C5H16CdCl2O9P2 (#2) by r2SCAN + spin-orbit coupling → valence-band spin splitting 0.00 meV, spin-splitting coefficient αVB 0.00 eV Å, conduction band spin-splitting energy 0.00 meV, conduction-band spin-splitting coefficient α 0.00 eV Å
LiGeSbO5 (#15) by r2SCAN + spin-orbit coupling → valence-band spin splitting 0.00 meV, spin-splitting coefficient αVB 0.00 eV Å, conduction band spin-splitting energy 0.00 meV, conduction-band spin-splitting coefficient α 0.00 eV Å
magnesium selenite (#62) by r2SCAN + spin-orbit coupling → valence-band spin splitting 0.00 meV, spin-splitting coefficient αVB 0.00 eV Å, conduction band spin-splitting energy 0.00 meV, conduction-band spin-splitting coefficient α 0.00 eV Å
CsRbP3 (#69) by r2SCAN + spin-orbit coupling → valence-band spin splitting 0.00 meV, spin-splitting coefficient αVB 0.00 eV Å, conduction band spin-splitting energy 0.00 meV, conduction-band spin-splitting coefficient α 0.00 eV Å
barium trisulfide (#18) by r2SCAN + spin-orbit coupling → valence-band spin splitting 5 meV, spin-splitting coefficient αVB 0.15 eV Å, conduction band spin-splitting energy 0.00 meV
P4N4F8 (#14) by r2SCAN + spin-orbit coupling → valence-band spin splitting 0.00 meV, spin-splitting coefficient αVB 0.00 eV Å, conduction band spin-splitting energy 0.00 meV, conduction-band spin-splitting coefficient α 0.00 eV Å
Cs2SiB4S9 (#5) by r2SCAN + spin-orbit coupling → valence-band spin splitting 0.00 meV, conduction band spin-splitting energy 4 meV
MgSn(PO4)2 (#12) by r2SCAN + spin-orbit coupling → valence-band spin splitting 0.00 meV, spin-splitting coefficient αVB 0.00 eV Å, conduction band spin-splitting energy 0.00 meV, conduction-band spin-splitting coefficient α 0.00 eV Å
BaY2F8 (C2/m) by r2SCAN + spin-orbit coupling → valence-band spin splitting 0.00 meV, spin-splitting coefficient αVB 0.00 eV Å, conduction band spin-splitting energy 0.00 meV, conduction-band spin-splitting coefficient α 0.00 eV Å
K2Li2CeS4 (#12) by r2SCAN + spin-orbit coupling → valence-band spin splitting 0.00 meV, spin-splitting coefficient αVB 0.00 eV Å, conduction band spin-splitting energy 0.00 meV, conduction-band spin-splitting coefficient α 0.00 eV Å
PbBiIO6 (#149) by r2SCAN + spin-orbit coupling → valence-band spin splitting 0.00 meV, conduction band spin-splitting energy 380 meV
CsThSe2F (P21/m) by r2SCAN + spin-orbit coupling → valence-band spin splitting 0.00 meV, spin-splitting coefficient αVB 0.00 eV Å, conduction band spin-splitting energy 0.00 meV, conduction-band spin-splitting coefficient α 0.00 eV Å
Tl2HgSnSe4 (#121) by r2SCAN + spin-orbit coupling → valence-band spin splitting 0.00 meV, conduction band spin-splitting energy 0.00 meV
C22H36CdN6O10S4 (#2) by r2SCAN + spin-orbit coupling → valence-band spin splitting 0.00 meV, spin-splitting coefficient αVB 0.00 eV Å, conduction band spin-splitting energy 0.00 meV, conduction-band spin-splitting coefficient α 0.00 eV Å
PbCd(SeO3)2 (R-3) by r2SCAN + spin-orbit coupling → valence-band spin splitting 0.00 meV, spin-splitting coefficient αVB 0.00 eV Å, conduction band spin-splitting energy 0.00 meV, conduction-band spin-splitting coefficient α 0.00 eV Å
La(H2PO2)3 (P-1) by r2SCAN + spin-orbit coupling → valence-band spin splitting 0.00 meV, spin-splitting coefficient αVB 0.00 eV Å, conduction band spin-splitting energy 0.00 meV, conduction-band spin-splitting coefficient α 0.00 eV Å
RaPtPoO6 (#149) by r2SCAN + spin-orbit coupling → valence-band spin splitting 250 meV, conduction band spin-splitting energy 9 meV, conduction-band spin-splitting coefficient α 0.17 eV Å
Pb3CrO6 (#36) by r2SCAN + spin-orbit coupling → valence-band spin splitting 3 meV, conduction band spin-splitting energy 63 meV
KLaCdCl6 (#163) by r2SCAN + spin-orbit coupling → valence-band spin splitting 0.00 meV, spin-splitting coefficient αVB 0.00 eV Å, conduction band spin-splitting energy 0.00 meV, conduction-band spin-splitting coefficient α 0.00 eV Å
CsTaSBr4 (#5) by r2SCAN + spin-orbit coupling → valence-band spin splitting 26 meV, conduction band spin-splitting energy 13 meV, conduction-band spin-splitting coefficient α 0.15 eV Å
Ba2CeTa2N6 (#139) by r2SCAN + spin-orbit coupling → valence-band spin splitting 0.00 meV, spin-splitting coefficient αVB 0.00 eV Å, conduction band spin-splitting energy 0.00 meV, conduction-band spin-splitting coefficient α 0.00 eV Å
Y2O2(SeO4) (#142) by r2SCAN + spin-orbit coupling → valence-band spin splitting 0.00 meV, spin-splitting coefficient αVB 0.00 eV Å, conduction band spin-splitting energy 0.00 meV, conduction-band spin-splitting coefficient α 0.00 eV Å
Mg2PdO4 (#65) by r2SCAN + spin-orbit coupling → valence-band spin splitting 0.00 meV, spin-splitting coefficient αVB 0.00 eV Å, conduction band spin-splitting energy 0.00 meV, conduction-band spin-splitting coefficient α 0.00 eV Å
Sn3B4O9 (#14) by r2SCAN + spin-orbit coupling → valence-band spin splitting 0.00 meV, spin-splitting coefficient αVB 0.00 eV Å, conduction band spin-splitting energy 0.00 meV, conduction-band spin-splitting coefficient α 0.00 eV Å
BaZnS2 (#62) by r2SCAN + spin-orbit coupling → valence-band spin splitting 0.00 meV, spin-splitting coefficient αVB 0.00 eV Å, conduction band spin-splitting energy 0.00 meV, conduction-band spin-splitting coefficient α 0.00 eV Å
VHSeS (#160) by r2SCAN + spin-orbit coupling → valence-band spin splitting 31 meV, conduction band spin-splitting energy 14 meV
KInSbH (#160) by r2SCAN + spin-orbit coupling → valence-band spin splitting 0.00 meV, conduction band spin-splitting energy 0.00 meV, conduction-band spin-splitting coefficient α 0.37 eV Å
KBOF2 (#14) by r2SCAN + spin-orbit coupling → valence-band spin splitting 0.00 meV, spin-splitting coefficient αVB 0.00 eV Å, conduction band spin-splitting energy 0.00 meV, conduction-band spin-splitting coefficient α 0.00 eV Å
indium tantalate (#60) by r2SCAN + spin-orbit coupling → valence-band spin splitting 0.00 meV, spin-splitting coefficient αVB 0.00 eV Å, conduction band spin-splitting energy 0.00 meV, conduction-band spin-splitting coefficient α 0.00 eV Å
Na4TaNb3N8 (#166) by r2SCAN + spin-orbit coupling → valence-band spin splitting 0.00 meV, spin-splitting coefficient αVB 0.00 eV Å, conduction band spin-splitting energy 0.00 meV, conduction-band spin-splitting coefficient α 0.00 eV Å
Sr8Sb4OF2 (#139) by r2SCAN + spin-orbit coupling → valence-band spin splitting 0.00 meV, spin-splitting coefficient αVB 0.00 eV Å, conduction band spin-splitting energy 0.00 meV, conduction-band spin-splitting coefficient α 0.00 eV Å
cesium lead carbonate fluoride (#187) by r2SCAN + spin-orbit coupling → valence-band spin splitting 11 meV, conduction band spin-splitting energy 320 meV